At the r2SCAN+U+rVV10 level, rubidium manganese iodide (RbMnI3) (space group P-1) shows an E_form of -1.16 eV per atom.

At the r2SCAN+U level, lithium chromium oxide (LiCr3O8) (space group C2/m) shows an average QTAIM atomic volume of Li of 3.2 Å3, an average QTAIM atomic volume of Cr of 7.3 Å3 and an average QTAIM atomic volume of O of 14.4 Å3.

At the r2SCAN+rVV10 level, Dy(NO3)3 (space group P2_1/c) shows a CBM effective mass of 3.90 m₀.

At the r²SCAN level, intermetallic HfCuZnSn (space group Pmmm) shows a partial DOS of Hf 5d states at E_F per eV and Hf atom of 0.75, a partial DOS of Cu 3d states at E_F per eV and Cu atom of 0.088, a partial DOS of Zn 3d states at E_F per eV and Zn atom of 0.009, a partial DOS of Sn 5s states at E_F per eV and Sn atom of 0.004 and a partial DOS of Sn 5p states at E_F per eV and Sn atom of 0.13.

At the r²SCAN level, intermetallic YPb3 (space group Pm-3m) shows an E_form of -0.37 eV per atom. In experiments on it, the formation enthalpy is -112.1 kJ/mol, or -0.2905 eV/atom (direct isoperibol calorimetry).

At the r2SCAN+rVV10 level, ScInSb2S6 (space group R3m) shows a lowest zone-center optical phonon frequency (negative if imaginary) of 19.71 cm⁻¹.

At the r2SCAN+rVV10 level, Ba2USe2S2 (space group I4/mmm) shows a spin polarization of the current of 100 %.

At the r²SCAN level, lanthanum manganese iridium silicide (LaMnIrSi2) (space group I-4m2) shows an unsigned quadrupole coupling constant (QCC) of Mn of 7.49 MHz, a max. NQR freq. (Mn) of 2.01 MHz, an EFG V_zz (Si) of 2.37 ×10²¹ V/m² and an asymmetry parameter of the electric field gradient at Si of 0.73.

According to HSE06 with spin–orbit coupling, hole carriers in yttrium(III) iodide (space group R-3) has a thermoelectric power (TEP) at 900 K with doping of 1e+18 per cubic centimetre of 681 μV K⁻¹, a thermoelectric power (TEP) at 900 K with doping of 1e+19 per cubic centimetre of 483 μV K⁻¹, a thermoelectric power (TEP) at 900 K with doping of 1e+20 per cubic centimetre of 289 μV K⁻¹ and a thermoelectric power (TEP) at 900 K with doping of 1e+21 per cubic centimetre of 113 μV K⁻¹.

According to r²SCAN, S substituting for As (site 4 of 4) in Ga5Al2As4Sb3 (space group Cm) (1 in 12) has a unit-cell edge length a of 7.228 angstrom, a b lattice parameter of 4.171 angstrom, a unit-cell parameter c of 23.77 angstrom, an average nearest-neighbor distance at the 4-coordinate dopant site of 2.522 angstrom and a change in cell volume per atom of 0.056 %.

According to r²SCAN, silver gold aluminum sulfide (AgAuAl2S4) (space group P222_1) (remark: doubtful: it includes the strain energy of another functional's geometry) has an E_form of -0.82 eV per atom.

At the G0W0@r2SCAN level, SbO(PO4) (space group C2/c) shows a calculated E_g (G0W0) of 6.09 eV.